Computed values

C15 ScIr2 by r2SCAN => cell volume (Z = 8) 398.4 Å³
InGa4AlN6 [Cm] by PBEsol => cell volume 284.2 Å³, number of atoms in the cell 24, volume per atom 11.84 Å³
Ta5NbC3 [Cm] by MACE-MPA-0 (machine-learned potential) => cell volume 251.0 Å³, number of formula units Z 2, volume per atom 13.94 Å³
BST 50/50 [I4mm] by PBE+U => cell volume (20 atoms) 255.5 Å³
Y2AuGa3 [Cm] by r2SCAN => cell volume (Z = 2) 244.3 Å³, volume per atom 20.36 Å³
ScIn2Y3Al6N12 [P31m] by PET-OMAD-S+D3(BJ) (machine-learned potential) => cell volume 314.7 Å³, number of formula units Z 1
Zr3Co6AlIn2 [Immm] by PBEsol => cell volume (24 atoms) 344.6 Å³
CdHgZnSe3 [Cc] by r2SCAN => cell volume 644.2 Å³, number of formula units Z 4, volume per atom 26.84 Å³